compound & symmetry & case & method & remark & result \\
\hline
orthorhombic TaIrSe4 & Pmn21, orthorhombic & - & r2SCAN+rVV10 shifted to the HSE06 gap & - & theoretical excess of the optical onset over the energy gap 0.05 eV; direct-transition absorption onset at α = 10 × 10⁴ cm⁻¹ 1.04 eV; absorption coefficient at 589 nm from direct transitions 11 per μm; theoretical maximum power conversion efficiency of a 0.5 μm thick solar cell from direct absorption 22.9 % \\
tetragonal Cs2MgSiTe4 & I-42m, tetragonal & - & rMS-RPBEl & - & formation enthalpy -0.76 eV atom⁻¹ \\
γ-barium pentafluoroaluminate & P21, monoclinic & - & r2SCAN meta-GGA & - & B/G 2.44; longitudinal speed of sound 4.52 km s⁻¹; transverse elastic wave velocity v_t 2.32 km s⁻¹; average sound velocity 2.60 km s⁻¹; characteristic Debye temperature Θ 326 K; minimum lattice contribution to the thermal conductivity 0.90 W m-1 K-1 \\
tetragonal K2TaVO6 & P4mm, tetragonal & - & r2SCAN shifted to the HSE06 gap & - & theoretical excess of the optical onset over the energy gap 0.93 eV; direct-transition absorption onset at α = 10 × 10⁴ cm⁻¹ 3.03 eV; absorption coefficient at 589 nm from direct transitions 0.0088 per μm; theoretical maximum power conversion efficiency of a 0.5 μm thick solar cell from direct absorption 5.2 % \\
CdIn2NpCl8 & P2/m & - & r2SCAN+U & - & maximum sphere-projected spin moment 2.90 μB \\
Bi3Te & Pmm2 & - & r2SCAN+rVV10 & - & formation enthalpy -0.03 eV atom⁻¹ \\
cubic CaAu5 & F-43m, cubic & - & r2SCAN meta-GGA & - & superconducting Tc (mu* = 0.10) 0.73 K; superconducting Tc (mu* = 0.16) 0.25 K \\
cubic Ba2CdH6 & Fm-3m, cubic & - & r2SCAN+D3(BJ) & doubtful & electron effective mass m* 0.47 m_e \\
Hf2MoAu & P4/mmm & - & r2SCAN meta-GGA & - & bulk modulus 160 GPa \\
K2CdO2 & Pbcn & K on Cd's site & r2SCAN with HSE06 band edges & further charges may be stable & E_ZPL (electron capture, initial charge 0) 1.44 eV; reorganisation energy λ for electron capture by a centre of charge 0 0.71 eV; mean phonon energy of the q → q − 1 electron-capture transition with q = 0 34 meV; lower bound on the HR factor for electron capture at charge 0 21.2; classical barrier for electron capture by multiphonon emission at a center of charge 0 0.18 eV; PL peak position for radiative electron capture by the 0 charge state 0.72 eV \\
monoclinic C4H6F4O2 & P21/c, monoclinic & - & HSE06 hybrid DFT & - & theoretical smallest valence-to-conduction band separation at the same k-point 7.93 eV; theoretical SOC-corrected band gap 7.93 eV \\
orthorhombic La2SnO2Se3 & Pnma, orthorhombic & - & r2SCAN meta-GGA & - & hole eff. mass (a direction) 1.4 m_e; hole effective mass along the c axis 1.4 m_e; b-axis hole mass m_h,b 1.4 m_e \\
a-In–Ga–Zn–O (14.3 at.% In, 14.3 at.% Ga, 14.3 at.% Zn and 57.1 at.% O) & - & Nb(Ga) defect, mean over sites, Fermi level at the valence band's top, against bcc Nb and α-Ga & r2SCAN meta-GGA & the same calculation in HSE06 failed its lab check; a learned potential made the glass; only 2 of 6 sites gave a value & defect formation enthalpy in charge state 0 -1.58 eV \\
monoclinic hafnium dioxide & - & Ca(Hf)-W(Hf) pair & HSE06 hybrid DFT & the host may rearrange around Ca_Hf–W_Hf(+2) & (2+/0) CTL above the VBM 0.75 eV; (2+/0) CTL below the CBM 4.94 eV \\
Ca2CrTaO6 & P21/c & (10-1) surface, ending in 2 O over O & r2SCAN+U & - & surface formation energy 1.60 J/m² \\
ZrTiGeS6 & P3m1 & - & HSE06 hybrid DFT & doubtful: it includes the strain energy of another functional's geometry & formation enthalpy -1.09 eV atom⁻¹ \\
tetragonal Hf2Pt9Ag & P4/mmm, tetragonal & - & r2SCAN meta-GGA & - & ⟨q_Bader⟩(Hf) 2.00 e; ⟨q_Bader⟩(Pt) -0.48 e; ⟨q_Bader⟩(Ag) 0.29 e \\
orthorhombic Zr3AlN & Cmcm, orthorhombic & (010) facet, a half layer of Al termination above 2 Zr & r2SCAN meta-GGA & - & surface formation energy 2.05 J/m² \\
tetragonal CrZrTaO6 & P42nm, tetragonal & - & r2SCAN+U & - & modulus of the Cr atomic spin moment with SO coupling 2.45 μB \\
monoclinic CoAgCu & C2/m, monoclinic & (100) facet, 11.9 Å film & r2SCAN meta-GGA & - & net magnetization 0.65 Bohr magnetons per atom \\
orthorhombic zirconium diphosphide & Pnma, orthorhombic & - & r2SCAN meta-GGA & - & unscreened free-carrier plasma energy ħω_p 2.25 eV; smallest principal Drude plasma energy ħω_p 1.57 eV; first (lowest) plasmon energy 19.50 eV; solar absorptivity of the opaque material 51 %; visible light transmittance of a 10 nm film 23 %; hyperbolic spectral bandwidth Δ(ħω) 0.00 eV \\
orthorhombic ordered Cu2Te2.5S0.5 & Pmmn, orthorhombic & element: Cu & r2SCAN, harmonic & - & square root of the one-axis MSD of copper atoms at 298 K calculated with the r²SCAN functional 0.145 Å \\
orthorhombic molybdenum monoboride & - & +0.5% biaxial strain in the (100) plane & DFT-LDA & - & N(E) within ~0.2 eV of E_F 0.465 states/eV per atom; average v_F 5.629 10⁵ m/s \\
TlCu2InCl6 & R-3 & at 2 GPa & SCAN0 & - & theoretical lowest direct bandgap 4.193 eV \\
hexagonal La3CuZrS7 & P63, hexagonal & - & PET-OMat-S (machine-learned potential) & - & formation enthalpy -1.80 eV atom⁻¹ \\
cubic Co4B6O13 & I-43m, cubic & S(O) defect (4-fold site), 1 in 26 & HSE06 hybrid DFT & not the ground state & theoretical max. energy gap near E_F 4.473 eV; theoretical gap between the highest occupied and lowest unoccupied levels 4.473 eV; net spin magnetic moment per cell 24 μB; max. atomic spin moment m_s 2.654 μB \\
hexagonal Zr2Fe3Ge & P63/mmc, hexagonal & - & r2SCAN meta-GGA & - & μ_0M_s 0.59 T; Fermi-level spin polarization 29 % \\
orthorhombic ordered BaMg2.5Zn2.5 & Pmmm, orthorhombic & - & r2SCAN meta-GGA & - & a-axis resistivity at room temperature 17 μΩ·cm; electrical resistivity along the b axis at room temperature 40 μΩ·cm; resistivity parallel to c at room temperature 38 μΩ·cm \\
rhombohedral Sc2MgZrRh4 & R-3m, rhombohedral & - & r2SCAN meta-GGA & - & Sc 3d contribution to N(E_F) in states per eV per Sc atom 0.22; Zr 4d contribution to N(E_F) in states per eV per Zr atom 0.32; Rh 4d contribution to N(E_F) in states per eV per Rh atom 0.19 \\
triclinic C7H7ClO4 & P-1, triclinic & - & r2SCAN+rVV10 & - & formation enthalpy -0.54 eV atom⁻¹ \\
monoclinic NiMn3(PO4)4 & Pm, monoclinic & - & r2SCAN+U & - & stiffness coefficient c46 -0.9 GPa \\
C40 TiSi2 & P6222 & - & PET-MAD-S 1.6 (machine-learned potential) & without LO-TO splitting & ω_max(Γ) 386 cm⁻¹ \\